MgY2Te4 (#12), hole carriers by HSE06 + SOC => highest power factor over relaxation time (300 K) 5.5 ×10¹⁰ W/(m K² s), highest power factor over relaxation time (600 K) 18 ×10¹⁰ W/(m K² s), highest power factor over relaxation time (900 K) 31 ×10¹⁰ W/(m K² s)
ZrAgF5 (#71), conduction electrons by r2SCAN + SOC => highest power factor over relaxation time (with a coefficient of at least 100 microvolt per K, 300 K) 3.4 ×10¹⁰ W/(m K² s)
HfZn2O4 (#12), conduction electrons by r2SCAN + SOC => highest power factor over relaxation time (300 K) 2.5 ×10¹⁰ W/(m K² s), highest power factor over relaxation time (600 K) 6.9 ×10¹⁰ W/(m K² s), highest power factor over relaxation time (900 K) 12 ×10¹⁰ W/(m K² s)
calcite-type ScBO3 (R-3c), electrons by HSE06 + SOC => highest power factor over relaxation time (300 K) 14 ×10¹⁰ W/(m K² s), highest power factor over relaxation time (600 K) 36 ×10¹⁰ W/(m K² s), highest power factor over relaxation time (900 K) 55 ×10¹⁰ W/(m K² s)
SnPF7 (#1), hole carriers by r2SCAN + SOC (remark: The holes are so heavy that they may hop rather than move in bands, which the calculation assumes) => highest power factor over relaxation time (300 K) 6.4 ×10¹⁰ W/(m K² s), highest power factor over relaxation time (600 K) 7.7 ×10¹⁰ W/(m K² s), highest power factor over relaxation time (900 K) 9.0 ×10¹⁰ W/(m K² s)
Ba2ZnBiP (P21/m), holes by r2SCAN + SOC (remark: The undoped crystal's own electrons and holes change the coefficient by 10 μV/K or more up to 10¹⁸ per cm³ at 600 K and up to 10¹⁹ at 900 K, and the second set's often at heavier doping and lower temperature too. Those values hang on the gap, and on giving electrons and holes the same relaxation time. r2SCAN usually makes a gap too narrow. HSE06 gives these bands a gap of 0.64 eV) => highest power factor over relaxation time (300 K) 3.8 ×10¹⁰ W/(m K² s), highest power factor over relaxation time (600 K) 11 ×10¹⁰ W/(m K² s), highest power factor over relaxation time (900 K) 17 ×10¹⁰ W/(m K² s)
epsilon-InSe (P-6m2), electrons by HSE06 + SOC => highest power factor over relaxation time (with a coefficient of at least 100 microvolt per K, 900 K) 6.9 ×10¹⁰ W/(m K² s)
barylite-1O (Be2BaSi2O7), hole carriers by HSE06 + SOC (remark: The holes are so heavy that they may hop rather than move in bands, which the calculation assumes) => highest power factor over relaxation time (300 K) 11 ×10¹⁰ W/(m K² s), highest power factor over relaxation time (600 K) 18 ×10¹⁰ W/(m K² s), highest power factor over relaxation time (900 K) 20 ×10¹⁰ W/(m K² s)
wurtzite-derived Mg2PN3, conduction electrons by HSE06 + SOC => highest power factor over relaxation time (with a coefficient of at least 100 microvolt per K, 300 K) 2.6 ×10¹⁰ W/(m K² s), highest power factor over relaxation time (with a coefficient of at least 100 microvolt per K, 600 K) 37 ×10¹⁰ W/(m K² s)
Cu2BaP4 (#70), hole carriers by r2SCAN + SOC (remark: The undoped crystal's own electrons and holes change the coefficient by 10 μV/K or more up to 10²¹ per cm³ at 300 K, up to 10²¹ at 600 K and up to 10²¹ at 900 K, and the second set's often at heavier doping and lower temperature too. Those values, of which some even have their sign reversed, hang on the overlap, and on giving electrons and holes the same relaxation time. r2SCAN can close a real gap. HSE06 gives these bands no gap) => highest power factor over relaxation time (300 K) 1.9 ×10¹⁰ W/(m K² s), highest power factor over relaxation time (600 K) 4.6 ×10¹⁰ W/(m K² s), highest power factor over relaxation time (900 K) 5.9 ×10¹⁰ W/(m K² s)
InCa2N (#63), hole carriers by HSE06 + SOC => highest power factor over relaxation time (600 K) 5.3 ×10¹⁰ W/(m K² s), highest power factor over relaxation time (900 K) 5.7 ×10¹⁰ W/(m K² s)
CdCl2-type CdBr2, conduction electrons by r2SCAN + SOC => highest power factor over relaxation time (with a coefficient of at least 100 microvolt per K, 600 K) 6.1 ×10¹⁰ W/(m K² s), highest power factor over relaxation time (with a coefficient of at least 100 microvolt per K, 900 K) 17 ×10¹⁰ W/(m K² s)
AgLaBaS3 (#63), hole carriers by r2SCAN + SOC => highest power factor over relaxation time (300 K) 11 ×10¹⁰ W/(m K² s), highest power factor over relaxation time (600 K) 28 ×10¹⁰ W/(m K² s), highest power factor over relaxation time (900 K) 40 ×10¹⁰ W/(m K² s)
CsLiN2H4 (#180), conduction electrons by r2SCAN + SOC => highest power factor over relaxation time (300 K) 2.8 ×10¹⁰ W/(m K² s), highest power factor over relaxation time (600 K) 7.7 ×10¹⁰ W/(m K² s), highest power factor over relaxation time (900 K) 14 ×10¹⁰ W/(m K² s)
SnHPO3 (Cc), holes by HSE06 + SOC => highest power factor over relaxation time (300 K) 7.3 ×10¹⁰ W/(m K² s), highest power factor over relaxation time (600 K) 17 ×10¹⁰ W/(m K² s), highest power factor over relaxation time (900 K) 26 ×10¹⁰ W/(m K² s)
GeSe2 (#43), conduction electrons by HSE06 + SOC => highest power factor over relaxation time (300 K) 8.5 ×10¹⁰ W/(m K² s), highest power factor over relaxation time (600 K) 15 ×10¹⁰ W/(m K² s), highest power factor over relaxation time (900 K) 22 ×10¹⁰ W/(m K² s)